We ran r²SCAN on the 119Sn Mössbauer spectrum of La2Au4Sn3Ge in P-4m2 and found that its mean isomer shift δ with respect to CaSnO3 or SnO2 is 1.80 mm/s.
We ran r²SCAN on Sn-119 Mossbauer data on orthorhombic Cu4 Nd3 Sn4 in Immm, #71 and found that its mean isomer shift δ with respect to CaSnO3 or SnO2 is 1.74 mm/s.